DFT results

formula, symmetry, functional, mean atomic volume [Å3/atom]
Lu6HfO11, Cmc21, PBE0, 15.5
RbCrP2Se2S5, C2, r2SCAN+rVV10, 24.5
calcium thiosilicate, Ama2, r2SCAN, 22.7
barium oxide, P63/mmc, PBEsol, 24.1
SrCoN, Pnma, r2SCAN, 18.3
Cs2Na2SeTe, P4mm, r2SCAN, 37.1
CsBr2F, P4/mmm, HSE06+D3, 32.1
GaVO3, P-1, r2SCAN+U, 10.9